[r2SCAN] CaNi4SbP2 [P4/mmm]: electric field gradient Vzz at Ca = -0.99 ×10²¹ V/m², EFG asymmetry parameter η at the Ca site = 0.00, absolute value of eQV_zz/h at the calcium nucleus = 0.972 MHz, frequency of the uppermost Ca NQR line = 0.208 MHz, electric field gradient Vzz at Ni = -2.80 ×10²¹ V/m², EFG asymmetry parameter η at the Ni site = 0.17
[Boltzmann transport at a constant relaxation time (r2SCAN's bands fitted to HSE06's, with spin-orbit coupling)] As2S3 [P63], temperature: 600, bands: hse06, doping: 21: maximum p-type power factor at 600 K (τ = 10 fs) = 7.8 μW/(cm K²), maximum p-type power factor along the best axis at 600 K (τ = 10 fs) = 11.8 μW/(cm K²), peak σS² along the most favourable axis relative to σS² along the least favourable axis at equal p-type doping (600 K) = 2.1
[band alignment in G0W0 (on r2SCAN's bands)] NbSmO₄(010) surface [C2/c, #15] (remark: 4f levels left out): surface G₀W₀ ionization energy (IE) of the lowest-energy facet = 8.53 eV, G0W0 electron affinity of the most stable surface = 2.79 eV
[r2SCAN] VTiLaO₆ [P3, #143]: bulk modulus B = 132 GPa
[optB88-vdW] NiFeBaP₂ [F222, #22] (remark: doubtful: it includes the strain energy of another functional's geometry): formation energy per atom = -0.85 eV per atom
[r2SCAN] AlLiB₁₄ [Imma, #74], evaluated at temperature T = 600 K: isochoric volumetric heat capacity = 4.37 MJ/(m³ K)
[r2SCAN] half-Heusler ZnLiAs [F4̄3m, #216]: average atomic basin volume of lithium from Bader analysis = 3.5 Å³, average atomic basin volume of zinc from Bader analysis = 16.6 Å³, average atomic basin volume of arsenic from Bader analysis = 31.4 Å³
[HSE06] wurtzite-derived Mg₂SbN₃, magnesium monovacancy (VMg) (remark: further charges may be stable): (0/2+) transition level above the valence band = 0.74 eV, (0/2+) transition level below the conduction band = 1.96 eV, (2-/0) transition level above the valence band = 2.57 eV, (2-/0) transition level below the conduction band = 0.13 eV
[LDA] MnPd2Au [Fm-3m]: net spin moment = 1.11 μB/atom
[r2SCAN] AgPd₃Mn [P2₁/m, #11]: net spin moment = 0.00 μB/atom
[r2SCAN] AuBaH(101) surface [P4/nmm, #129]: surface ionisation energy = 3.79 eV
[r2SCAN] AgGdSi [P6̄2m, #189]: net spin moment = 0.00 μB/atom
[r2SCAN] Mg2YSbO6 [R3]: electron effective mass m* = 0.46 mₑ
[r2SCAN+rVV10 and r2SCAN] Hg₄MgS₅ [I4̄m2, #119]: average electronic dielectric constant = 8.32
[r2SCAN+rVV10] amorphous Al-doped ZrO₂ (16 cation % Al) (remark: a learned potential made the glass): density ρ = 5.159 g/cm³, tensile modulus = 139.670 GPa, average coordination number of the cations = 6.217, mean bond length = 2.097 Å, formation energy relative to the pure elements = -3.585 eV per atom
[band alignment in G0W0 (on r2SCAN's bands)] BeCdO₂(110) surface [I4̄2d, #122]: surface ionization energy (G0W0) = 7.42 eV, G0W0 electron affinity of the most stable surface = 4.00 eV
[r2SCAN] ZrAg₄Te₃S [Cm, #8], with the lattice vectors of Ag₄TiTe₃S: lowest optical phonon frequency at Γ (imaginary shown as negative) = 27.05 cm-1
[r2SCAN] PtGe₄ [Ccce, #68]: net spin moment = 0.00 μB/atom
[evGW0@r2SCAN] Cd6Te5Se [Cm]: calculated band-gap energy = 1.44 eV
[r2SCAN+rVV10] MgSb4Te7 [P-3m1]: n-type DOS effective mass = 0.46 mₑ, electron effective density of states (Nc) at 300 K = 7.9e+18 per cm³, CB1–CB2 separation = 0.00 eV, hole eff. mass = 0.20 mₑ, hole density-of-states effective mass = 0.18 mₑ, valence band effective density of states Nv at 300 K = 1.9e+18 per cm³
[r2SCAN+rVV10] Pb₂TeO₅ [C2/c, #15]: bulk modulus B = 78 GPa
[r2SCANh] SnAlAgS₄ [Imma, #74]: volume = 20.5 Å³ per atom
[r2SCAN+U] MgGaTiO4 [P4122]: bulk modulus B = 187 GPa
[r2SCAN] Pd₄Ba₃As₄ [C2/m, #12]: elastic stiffness constant C44 = 25.1 GPa, elastic stiffness constant C55 = 35.4 GPa, elastic stiffness constant C66 = 26.3 GPa, elastic stiffness constant C15 = -1.2 GPa, elastic stiffness constant C25 = 2.8 GPa, elastic stiffness constant C35 = 8.1 GPa